r²SCAN+rVV10 predicts that In2SnTa2O6 [C2/m] has a total spin moment of 0.00 μB per formula unit.
r2SCAN predicts that TiZr2GeO8 [P2] has a total spin moment of 0.00 μB per formula unit.
r²SCAN+rVV10 predicts that digallium pentatelluride (Ga2Te5) [Cmc2_1] has a total spin moment of 0.00 μB per formula unit.
r2SCAN gives Co3B [I-4] a total spin moment of 4.5 μB per formula unit.
r²SCAN+rVV10 predicts that AgMoO6As [Pna2_1] has a total spin moment of 0.00 μB per formula unit.
r²SCAN+rVV10 predicts that Ag3DyTe3 [R-3] (remark: 4f moments left out) has a total spin moment of 0.00 μB per formula unit.
r²SCAN+rVV10 gives LuCoC [P42/mmc] a total spin moment of 0.2 μB per formula unit.
r2SCAN gives AlEuSiH [P3m1] (remark: the magnetic order is undecided) a total spin moment of 6.99 μB per formula unit.
HSE06+D3 predicts that FeNdTe3 [P4/nmm] (remark: 4f moments left out) has a total spin moment of 0.11 μB per formula unit.
r2SCAN predicts that Ni2LiO2F [P4/nmm] has a total spin moment of 0.00 μB per formula unit.
HSE06+D3 predicts that Bi2Sr2S5 [Pnma] has a total spin moment of 0.00 μB per formula unit.
vdW-DF predicts that FeBaS2O8 [P-3m1] (remark: another spin order may be lower) has a total spin moment of 4.00 μB per formula unit.
AM05 gives Au3Mo [I4/mmm] (remark: another spin order may be lower) a total spin moment of 0.98 μB per formula unit.
HSEsol gives CaAs [P-62m] a total spin moment of 0.00 μB per formula unit.
r²SCAN+U+rVV10 gives MnLaSrO4 [Cmmm] (remark: the magnetic order is undecided) a total spin moment of 4.00 μB per formula unit.
r2SCAN gives PdLi [Cmmm] a total spin moment of 0.00 μB per formula unit.
r²SCAN+rVV10 predicts that MgGaF5 [C2221] has a total spin moment of 0.00 μB per formula unit.
PBE predicts that Al8Pd4Ce [I4/mmm] has a total spin moment of 0.00 μB per formula unit.
PBEsol predicts that C15 TaV2 [Fd-3m] has a total spin moment of 0.00 μB per formula unit.
r2SCAN gives chlorspodiosite (Ca2PO4Cl) a total spin moment of 0.00 μB per formula unit.
PBEsol gives hafnium monohydride (HfH) [R-3m] a total spin moment of 0.00 μB per formula unit.
r²SCAN+D4 predicts that MoLaN3 [R3c] has a total spin moment of 0.00 μB per formula unit.
PBE predicts that CoFe7 [Cmmm] has a total spin moment of 17.79 μB per formula unit.
r2SCAN gives Al15Ca2Sr2 [R-3m] a total spin moment of 0.00 μB per formula unit.
r2SCAN predicts that Ir7Fe5 [Cmmm] has a total spin moment of 2.18 μB per formula unit.
r2SCAN gives Zn6Sm2As7 [P3m1] (remark: 4f moments left out) a total spin moment of 0.00 μB per formula unit.
v2-sregTM predicts that Ni9PtCo2 [P4/mmm] (remark: another spin order may be lower) has a total spin moment of 9.84 μB per formula unit.
r2SCAN predicts that Al2Cu2TeSe3 [C2] has a total spin moment of 0.00 μB per formula unit.
r2SCAN predicts that germanium(IV) nitride (Ge3N4) [I-43d] has a total spin moment of 0.00 μB per formula unit.
LDA predicts that CrRh4RuAl2 [P4/mmm] (remark: another spin order may be lower) has a total spin moment of 1.87 μB per formula unit.
r²SCAN+U predicts that CuSrO2 [Cmcm] has a total spin moment of 0.00 μB per formula unit.
r2SCAN gives V3B2 [P4/mbm] a total spin moment of 0.00 μB per formula unit.